Computed values

SrMg2Ti2O7 (Imm2) (-3% uniaxial strain along [100], other dimensions held) was studied in r2SCAN, where its static dielectric constant κ equals 48.4.
zirconium tin oxide (Zr3SnO8) (#215) was studied in r2SCAN, where its static dielectric constant κ equals 35.3.
Within r²SCAN+U+rVV10 and HSE06, Ni(NO3)2·2H2O (#14) is found to have a static dielectric constant κ of 4.9.
Ba2ZnSi2O7 (#15) was studied in r2SCAN, where its static dielectric constant κ equals 9.0. Experiment gives it a static permittivity of 7.5 (ceramic, at microwave frequency).